Computed values

orthorhombic Sr<sub>5</sub>Ca<sub>2</sub>Sn<sub>3</sub>N<sub>2</sub> in No. 65 by r2SCAN meta-GGA → density of states at the Fermi level with spin-orbit coupling 0.10 per eV per atom
tetragonal MgMnIr<sub>2</sub> in No. 123 by r2SCAN meta-GGA → density of states at the Fermi level with spin-orbit coupling 0.46 per eV per atom, SOC-corrected cohesive energy 4.81 eV/atom
Ta3Mn8Ga in P3m1 by r2SCAN meta-GGA → density of states at the Fermi level with spin-orbit coupling 0.59 per eV per atom
rhombohedral ScHf<sub>3</sub>Zr<sub>3</sub>N<sub>8</sub> in No. 166 by r2SCAN meta-GGA → density of states at the Fermi level with spin-orbit coupling 0.13 per eV per atom, SOC-corrected cohesive energy 7.06 eV/atom
Mg2Ir5GaB2 in P4/mbm by r2SCAN meta-GGA → density of states at the Fermi level with spin-orbit coupling 0.22 per eV per atom
triclinic Au<sub>2</sub>GeBi<sub>2</sub> in No. 2 by r2SCAN meta-GGA → density of states at the Fermi level with spin-orbit coupling 0.43 per eV per atom
rhombohedral Ag<sub>12</sub>SnTe<sub>7</sub> in No. 148 by r²SCAN+rVV10 → density of states at the Fermi level with spin-orbit coupling 0.011 per eV per atom
monoclinic Hf<sub>2</sub>TiPd<sub>4</sub>P<sub>4</sub> in No. 6 by r2SCAN meta-GGA → density of states at the Fermi level with spin-orbit coupling 0.10 per eV per atom
orthorhombic Zr<sub>6</sub>TaIr<sub>5</sub> in No. 65 by r2SCAN meta-GGA → density of states at the Fermi level with spin-orbit coupling 0.57 per eV per atom, SOC-corrected cohesive energy 6.82 eV/atom
orthorhombic Y<sub>3</sub>ZnSn<sub>2</sub> in No. 62 by r2SCAN meta-GGA → density of states at the Fermi level with spin-orbit coupling 0.51 per eV per atom
VW2Mo in Immm by r2SCAN meta-GGA → density of states at the Fermi level with spin-orbit coupling 0.42 per eV per atom
monoclinic Sr<sub>2</sub>Ga<sub>2</sub>Sn<sub>3</sub> in No. 12 by r2SCAN meta-GGA → density of states at the Fermi level with spin-orbit coupling 0.31 per eV per atom
tetragonal Ba<sub>2</sub>Pd<sub>3</sub>ZnSb<sub>4</sub> in No. 115 by r²SCAN+rVV10 → density of states at the Fermi level with spin-orbit coupling 0.35 per eV per atom
MoPd8Pt2 in P-1 by r2SCAN meta-GGA → density of states at the Fermi level with spin-orbit coupling 0.82 per eV per atom
orthorhombic Ag<sub>2</sub>Au<sub>4</sub>Ga in No. 65 by r2SCAN meta-GGA → density of states at the Fermi level with spin-orbit coupling 0.28 per eV per atom
orthorhombic Ca<sub>2</sub>IrPtAl<sub>4</sub> in No. 38 by r2SCAN meta-GGA → density of states at the Fermi level with spin-orbit coupling 0.43 per eV per atom, SOC-corrected cohesive energy 4.60 eV/atom
LaIrGe2Si in I4mm by r2SCAN meta-GGA → density of states at the Fermi level with spin-orbit coupling 0.30 per eV per atom
CaAg2SbS4 in I-4m2 by r2SCAN meta-GGA → density of states at the Fermi level with spin-orbit coupling 0.36 per eV per atom
tetragonal Ir<sub>4</sub>InSn<sub>6</sub> in No. 121 by r2SCAN meta-GGA → density of states at the Fermi level with spin-orbit coupling 0.30 per eV per atom
hexagonal La<sub>2</sub>RhPtP<sub>2</sub> in No. 187 by r2SCAN meta-GGA → density of states at the Fermi level with spin-orbit coupling 0.27 per eV per atom, SOC-corrected cohesive energy 5.61 eV/atom
tetragonal HfCd<sub>2</sub>In in No. 123 by r2SCAN meta-GGA → density of states at the Fermi level with spin-orbit coupling 0.32 per eV per atom
tetragonal WNiRhIr in No. 119 by r2SCAN meta-GGA → density of states at the Fermi level with spin-orbit coupling 0.82 per eV per atom, SOC-corrected cohesive energy 6.18 eV/atom
tetragonal Ti<sub>2</sub>Ir<sub>5</sub>AlB<sub>2</sub> in No. 127 by r2SCAN meta-GGA → density of states at the Fermi level with spin-orbit coupling 0.43 per eV per atom, SOC-corrected cohesive energy 6.52 eV/atom
tetragonal SrScSn in No. 129 by r2SCAN meta-GGA → density of states at the Fermi level with spin-orbit coupling 0.15 per eV per atom
Cr2PaSe6 in C2/m by r²SCAN+rVV10 → density of states at the Fermi level with spin-orbit coupling 0.33 per eV per atom
tetragonal Ti<sub>2</sub>V<sub>2</sub>Ir in No. 139 by r2SCAN meta-GGA → density of states at the Fermi level with spin-orbit coupling 0.79 per eV per atom, SOC-corrected cohesive energy 5.47 eV/atom
monoclinic Mn<sub>2</sub>I<sub>5</sub>Br in No. 6 by r²SCAN+U+rVV10 → density of states at the Fermi level with spin-orbit coupling 0.18 per eV per atom
monoclinic Pd<sub>8</sub>Bi<sub>2</sub>Te in No. 12 by r2SCAN meta-GGA → density of states at the Fermi level with spin-orbit coupling 0.38 per eV per atom
trigonal W<sub>2</sub>Al in No. 164 by r2SCAN meta-GGA → density of states at the Fermi level with spin-orbit coupling 0.50 per eV per atom, SOC-corrected cohesive energy 6.28 eV/atom
tetragonal SrPd<sub>2</sub>SnSi in No. 129 by r2SCAN meta-GGA → density of states at the Fermi level with spin-orbit coupling 0.47 per eV per atom
spinel CuCr<sub>2</sub>Te<sub>4</sub> by r²SCAN+rVV10 → density of states at the Fermi level with spin-orbit coupling 0.29 per eV per atom
orthorhombic Ba<sub>6</sub>SbS<sub>4</sub> in No. 63 by r²SCAN+rVV10 → density of states at the Fermi level with spin-orbit coupling 0.17 per eV per atom